r²SCAN+rVV10 predicts that monoclinic LaAgSn2Te4 in No. 10 has a ⟨q_Bader⟩(Ag) of 0.26 e, a ⟨q_Bader⟩(La) of 1.68 e, a ⟨q_Bader⟩(Sn) of 0.74 e and a ⟨q_Bader⟩(Te) of -0.86 e. r²SCAN+rVV10 gives monoclinic ZnIrCl6 in No. 5 a ⟨q_Bader⟩(Zn) of 1.21 e, a ⟨q_Bader⟩(Ir) of 1.22 e and a ⟨q_Bader⟩(Cl) of -0.40 e. DFT-r2SCAN predicts that hexagonal La2Rh7 in No. 194 has a ⟨q_Bader⟩(La) of 1.51 e and a ⟨q_Bader⟩(Rh) of -0.43 e. DFT-r2SCAN predicts that tetragonal AmOCl in No. 129 has a ⟨q_Bader⟩(Am) of 2.06 e, a ⟨q_Bader⟩(O) of -1.29 e and a ⟨q_Bader⟩(Cl) of -0.77 e. DFT-r2SCAN predicts that tetragonal CoPt6Zn in No. 123 has a ⟨q_Bader⟩(Co) of 0.80 e, a ⟨q_Bader⟩(Pt) of -0.27 e and a ⟨q_Bader⟩(Zn) of 0.80 e. DFT-r2SCAN predicts that Pd5CdSe in P4/mmm has a ⟨q_Bader⟩(Pd) of -0.09 e, a ⟨q_Bader⟩(Cd) of 0.55 e and a ⟨q_Bader⟩(Se) of -0.12 e. DFT-r2SCAN gives orthorhombic Ca2Ge a ⟨q_Bader⟩(Ca) of 1.31 e and a ⟨q_Bader⟩(Ge) of -2.62 e. DFT-r2SCAN gives SrCu4Sb2 in P42/mnm a ⟨q_Bader⟩(Sr) of 1.35 e, a ⟨q_Bader⟩(Cu) of 0.01 e and a ⟨q_Bader⟩(Sb) of -0.70 e.